Calculated properties

- intermetallic MgHf2Al3 (P63/mmc): r²SCAN absorption of a small sphere in water (400 to 700 nm) 12 μm²/μm³, absorption of a small sphere in water (700 to 1350 nm) 4.1 μm²/μm³
- Ti5VZn2 (I4/mmm): r²SCAN absorption of a small sphere in water (400 to 700 nm) 14 μm²/μm³, absorption of a small sphere in water (700 to 1350 nm) 5.8 μm²/μm³
- Mg3Rh2Ga (Fd-3m): r²SCAN absorption of a small sphere in water (400 to 700 nm) 17 μm²/μm³, absorption of a small sphere in water (700 to 1350 nm) 4.9 μm²/μm³
- hafnium aluminum carbide Hf5Al3C (P63/mcm): r²SCAN absorption of a small sphere in water (400 to 700 nm) 17 μm²/μm³, absorption of a small sphere in water (700 to 1350 nm) 5.3 μm²/μm³
- yttrium gallium antimonide Y5Ga2Sb (I4/mcm): r²SCAN absorption of a small sphere in water (400 to 700 nm) 20 μm²/μm³, absorption of a small sphere in water (700 to 1350 nm) 5.7 μm²/μm³
- BaCo2AsP (I4mm): r²SCAN absorption of a small sphere in water (400 to 700 nm) 21 μm²/μm³, absorption of a small sphere in water (700 to 1350 nm) 11 μm²/μm³
- La2Rh3IrGa4 (P-4m2): r²SCAN absorption of a small sphere in water (400 to 700 nm) 19 μm²/μm³, absorption of a small sphere in water (700 to 1350 nm) 5.9 μm²/μm³
- palladium indium selenide Pd7InSe2 (I4/mmm): r²SCAN absorption of a small sphere in water (400 to 700 nm) 21 μm²/μm³, absorption of a small sphere in water (700 to 1350 nm) 4.4 μm²/μm³
- intermetallic CaY2Mg6 (P6/mmm): r²SCAN absorption of a small sphere in water (400 to 700 nm) 26 μm²/μm³, absorption of a small sphere in water (700 to 1350 nm) 6.1 μm²/μm³
- RhIr2B2 (P21/m): r²SCAN absorption of a small sphere in water (400 to 700 nm) 14 μm²/μm³, absorption of a small sphere in water (700 to 1350 nm) 5.4 μm²/μm³
- intermetallic SrCa5Pd6 (Immm): r²SCAN absorption of a small sphere in water (400 to 700 nm) 37 μm²/μm³, absorption of a small sphere in water (700 to 1350 nm) 4.0 μm²/μm³
- intermetallic Y2RuPt (P4/mmm): r²SCAN absorption of a small sphere in water (400 to 700 nm) 21 μm²/μm³, absorption of a small sphere in water (700 to 1350 nm) 4.7 μm²/μm³
- molybdenum aluminum silicide Mo2Al8Si (C2/m): r²SCAN absorption of a small sphere in water (400 to 700 nm) 7.7 μm²/μm³, absorption of a small sphere in water (700 to 1350 nm) 4.1 μm²/μm³
- barium lanthanum platinum boride BaLaPt8B2 (P6/mmm): r²SCAN absorption of a small sphere in water (400 to 700 nm) 14 μm²/μm³, absorption of a small sphere in water (700 to 1350 nm) 4.9 μm²/μm³
- barium lanthanum silver silicide BaLaAgSi3 (Fmmm): r²SCAN absorption of a small sphere in water (400 to 700 nm) 12 μm²/μm³, absorption of a small sphere in water (700 to 1350 nm) 6.5 μm²/μm³
- magnesium ruthenium germanide MgRuGe2 (Cmcm): r²SCAN absorption of a small sphere in water (400 to 700 nm) 9.4 μm²/μm³, absorption of a small sphere in water (700 to 1350 nm) 4.7 μm²/μm³
- intermetallic BaRhAl9 (P63/mmc): r²SCAN absorption of a small sphere in water (400 to 700 nm) 10 μm²/μm³, absorption of a small sphere in water (700 to 1350 nm) 3.3 μm²/μm³
- Zr5Ge2Te (I4/mcm): r²SCAN absorption of a small sphere in water (400 to 700 nm) 15 μm²/μm³, absorption of a small sphere in water (700 to 1350 nm) 5.6 μm²/μm³
- magnesium nickel germanide Mg2Ni2Ge3 (C2/m): r²SCAN absorption of a small sphere in water (400 to 700 nm) 15 μm²/μm³, absorption of a small sphere in water (700 to 1350 nm) 5.6 μm²/μm³
- rhodium boride Rh2B (Pnma): r²SCAN absorption of a small sphere in water (400 to 700 nm) 13 μm²/μm³, absorption of a small sphere in water (700 to 1350 nm) 3.6 μm²/μm³
- Na3Sn4Cl12 (Im-3): r2SCAN+rVV10 absorption of a small sphere in water (400 to 700 nm) 0.99 μm²/μm³, absorption of a small sphere in water (700 to 1350 nm) 0.95 μm²/μm³
- intermetallic Cu5Au2Al2 (C2/m): r²SCAN absorption of a small sphere in water (400 to 700 nm) 26 μm²/μm³, absorption of a small sphere in water (700 to 1350 nm) 3.3 μm²/μm³
- Hf3NiAl3Si2 (P-62m): r²SCAN absorption of a small sphere in water (400 to 700 nm) 12 μm²/μm³, absorption of a small sphere in water (700 to 1350 nm) 4.6 μm²/μm³
- La2Ni4ZnSi3 (P-4m2): r²SCAN absorption of a small sphere in water (400 to 700 nm) 20 μm²/μm³, absorption of a small sphere in water (700 to 1350 nm) 7.1 μm²/μm³
- L12 Ni3Ge (Pm-3m): r²SCAN absorption of a small sphere in water (400 to 700 nm) 17 μm²/μm³, absorption of a small sphere in water (700 to 1350 nm) 2.1 μm²/μm³
- YCuSbO (P4/nmm): r²SCAN absorption of a small sphere in water (400 to 700 nm) 8.5 μm²/μm³, absorption of a small sphere in water (700 to 1350 nm) 16 μm²/μm³
- La3Cu4Zn4 (Immm): r²SCAN absorption of a small sphere in water (400 to 700 nm) 28 μm²/μm³, absorption of a small sphere in water (700 to 1350 nm) 3.5 μm²/μm³
- Ag2SnAsS4 (P1): r²SCAN absorption of a small sphere in water (400 to 700 nm) 9.2 μm²/μm³, absorption of a small sphere in water (700 to 1350 nm) 5.3 μm²/μm³
- intermetallic La2Ag3In4Ga (P-4m2): r²SCAN absorption of a small sphere in water (400 to 700 nm) 17 μm²/μm³, absorption of a small sphere in water (700 to 1350 nm) 6.0 μm²/μm³
- intermetallic Sr3Zn8In3 (Immm): r²SCAN absorption of a small sphere in water (400 to 700 nm) 16 μm²/μm³, absorption of a small sphere in water (700 to 1350 nm) 3.4 μm²/μm³
- MnIr3Al4 (Pmmm): r²SCAN absorption of a small sphere in water (400 to 700 nm) 16 μm²/μm³, absorption of a small sphere in water (700 to 1350 nm) 6.3 μm²/μm³
- intermetallic Ta3Ru4Zn (P4/mmm): r²SCAN absorption of a small sphere in water (400 to 700 nm) 7.3 μm²/μm³, absorption of a small sphere in water (700 to 1350 nm) 2.9 μm²/μm³